Computed values

Formula & Symmetry & Case & Method & Result \\
\hline
Pt3Cd & Cmmm & - & r2SCAN & ε$_2$ at 0.5 eV excluding the intraband (Drude) term 82; ε$_2$ at 0.75 eV excluding the intraband (Drude) term 53; ε$_2$ at 1 eV excluding the intraband (Drude) term 37; ε$_2$ at 1.25 eV excluding the intraband (Drude) term 26; ε$_2$ at 1.5 eV excluding the intraband (Drude) term 20; ε$_2$ at 2 eV excluding the intraband (Drude) term 18 \\
Mg3Si9B36C & R3m & electrons & r2SCAN + spin-orbit coupling & peak τ-scaled power factor σS²/τ at 300 K 8.5 ×10¹⁰ W/(m K² s); peak τ-scaled power factor σS²/τ at 600 K 21 ×10¹⁰ W/(m K² s); peak τ-scaled power factor σS²/τ at 900 K 33 ×10¹⁰ W/(m K² s) \\